FeMn2F6 (space group P4_2/mnm, no. 136) by r2SCAN+U → largest altermagnetic band splitting 0.26 eV, average AM spin splitting 0.056 eV, stabilization energy of the best altermagnetic state over the best non-altermagnetic state 6.3 meV per magnetic atom